DFT (r2SCAN) predicts that KPdZrF₇ (Pnna, #52) (remark: without LO-TO splitting) has a highest-frequency Γ mode without LO–TO splitting of 587 1/cm.

DFT (r2SCAN) gives Ag2MnInS4 (I-4) (remark: without LO-TO splitting) a highest-frequency Γ mode without LO–TO splitting of 317 1/cm.